Compound	Space group	Theory	Fraction of states at the poorer edge of the gap from a single magnetic species in dynamical mean-field theory [%]
manganese mononitride	F-43m, No. 216	r2SCAN+DMFT at 600 K	0.00